Computed values

AuPd₅Pt₄ (P4/mmm) by r²SCAN with spin–orbit coupling => orbital moment of Au for c-axis magnetisation 0.006 μ_B, Au orbital magnetic moment (spin quantization axis along a) 0.010 μ_B
AgSb₂Y (P4/nmm), (100) face, AgSb2Y-terminated, with AgSb2Y beneath by r²SCAN => electron work function 4.25 eV
AgCm2Cl8 (C2/m) by r²SCAN+rVV10 => volume 23.8 Å³/atom
Al₇AuSr₂ (P4mm) by r²SCAN => real part of the dielectric function at 633 nm -1.0, ε_2 at 633 nm 29
Al₈Cu₄Sr (I4/mmm) by r²SCAN => interband contribution to ε_2 at 0.5 eV 80, interband contribution to ε_2 at 0.75 eV 57, interband contribution to ε_2 at 1 eV 47, interband contribution to ε_2 at 1.25 eV 41, interband contribution to ε_2 at 1.5 eV 42, interband contribution to ε_2 at 2 eV 36
Ag₅Ba₂LaS₆ (C2/m) by r²SCAN with spin–orbit coupling => ratio of electrical conductivity to relaxation time along the highest-conductivity axis at 900 K without doping 0.00029 ×10¹⁸ per Ω m s, undoped electrical conductivity normalised by relaxation time τ (second principal axis, 900 K) 0.00016 ×10¹⁸ per Ω m s, intrinsic conductivity per relaxation time σ/τ at 900 K along the least conductive axis 2.9e-05 ×10¹⁸ per Ω m s
Ba₃CrLuS₆ (R-3c) by r²SCAN+rVV10 => m*_DOS (electrons) 4.7 m₀, 300 K effective density of conduction-band states N_C 2.6e+20 cm^-3, spacing of the two lowest conduction bands in the spin channel of the CBM 0.00 eV, hole mass 6.9 m₀, effective hole mass for density of states calculations 7.0 m₀, VB effective density of states at 300 K 4.7e+20 cm^-3
Pt₂Rh₂Zn (C2/m) by r²SCAN => Rh 4d partial density of states at the Fermi level per eV per Rh atom 1.33, Pt 5d partial density of states at the Fermi level per eV per Pt atom 0.71, Zn 3d partial density of states at the Fermi level per eV per Zn atom 0.017
tungsten difluoride dioxide (WO₂F₂) (Cmcm), evaluated at temperature T = 600 K by r²SCAN+rVV10 => median phonon mean free path for heat conduction 3.1 nm, median v_g of heat-carrying phonons 3.0 km s⁻¹, median phonon scattering time for heat-carrying modes 0.92 ps
Se₂Sr (Pnma) by r²SCAN+rVV10 => electron effective mass m* 0.45 m₀
Au₄CaGa₂Sn (R-3m) by r²SCAN => EFG V_zz (Ca) 0.22 ×10²¹ V/m², (V_xx − V_yy)/V_zz at the Ca site 0.00, abs(C_Q) for Ca 0.214 MHz, highest Ca NQR frequency 0.046 MHz, EFG V_zz (Ga) 11.1 ×10²¹ V/m², (V_xx − V_yy)/V_zz at the Ga site 0.00
La₂LiO₆W (P2₁/c) by HSE06 => calculated VBM–CBM gap 1.64 eV
HfMoNiTi (P4mm) by r²SCAN => lowest q = 0 optical phonon frequency ν_opt (minus sign if imaginary) 90.82 1/cm
Ag₃As₂O₈Sc (C2/m) by v2-sregTM (remark: doubtful) => m_h* (harmonic average over directions) 3.687 m₀
Y4CAs (C2/c) by r²SCAN+rVV10 => EFG V_zz (C) -0.28 ×10²¹ V/m², (V_xx − V_yy)/V_zz at the C site 0.50, EFG V_zz (As) -4.99 ×10²¹ V/m², (V_xx − V_yy)/V_zz at the As site 0.37, abs(C_Q) for As 37.5 MHz, highest As NQR frequency 19.2 MHz
Mg2IrP (Amm2) by HSE06 => calculated VBM–CBM gap 0.00 eV
L1₁-ordered CuPt, +3% equibiaxial strain in (11-20) by MEAM (force field) => lowest q = 0 optical phonon frequency ν_opt (minus sign if imaginary) 83.25 1/cm
Bi₄Se₇Si (P-3m1) by r²SCAN+rVV10 => EFG V_zz (Si) 0.152 ×10²¹ V/m², (V_xx − V_yy)/V_zz at the Si site 0.00
BaCd₂Ge₂Li₂ (R-3m), conduction electrons by r²SCAN with spin–orbit coupling (remark: The undoped crystal's own electrons and holes change the coefficient by 10 μV/K or more up to 10²¹ per cm³ at 300 K, up to 10²¹ at 600 K and up to 10²¹ at 900 K, and the second set's often at heavier doping and lower temperature too. Those values hang on the overlap, and on giving electrons and holes the same relaxation time. r2SCAN can close a real gap. HSE06 gives these bands no gap) => 300 K Seebeck coefficient when doped to 1e+18 carriers per cubic centimeter -9 μV K⁻¹, 300 K Seebeck coefficient when doped to 1e+19 carriers per cubic centimeter -9 μV K⁻¹, 300 K Seebeck coefficient when doped to 1e+20 carriers per cubic centimeter -9 μV K⁻¹
Zr4CuZn (P4/mmm) by r²SCAN => EFG V_zz (Cu) -3.22 ×10²¹ V/m², (V_xx − V_yy)/V_zz at the Cu site 0.00, abs(C_Q) for Cu 17.1 MHz, highest Cu NQR frequency 8.56 MHz, EFG V_zz (Zn) -0.82 ×10²¹ V/m², (V_xx − V_yy)/V_zz at the Zn site 0.00
S₇Y₅ (C2/m) by r²SCAN => plasma energy ħω_p 2.1 eV, RMS Fermi speed 0.59 ×10⁶ m/s, DOS at E_F summed over both spin channels 0.12 per eV per atom, Eliashberg coupling constant λ 0.25, electron–phonon transport coupling constant λ_tr 0.32, λ_tr-weighted median phonon energy 19 meV
InGeO3 (C2/c) by r²SCAN => 5s orbital population per In atom (occupied states) 1.1, In 5s-band center vs. VBM (occupied states) -2.92 eV, 5p orbital population per In atom (occupied states) 0.7, In 5p-band center vs. VBM (occupied states) -4.79 eV, 4s orbital population per Ge atom (occupied states) 0.6, Ge 4s-band center vs. VBM (occupied states) -9.14 eV
As₂MgO₈Zn₂ (P2₁/c) by r²SCAN => E_above_hull 0.0 meV per atom, E_coh 4.32 eV per atom, ρ_calc 4.20 g/cm³
CoCuNi (P3m1) by r²SCAN => interband contribution to ε_2 at 0.5 eV 115, interband contribution to ε_2 at 0.75 eV 83, interband contribution to ε_2 at 1 eV 56, interband contribution to ε_2 at 1.25 eV 39, interband contribution to ε_2 at 1.5 eV 34, interband contribution to ε_2 at 2 eV 22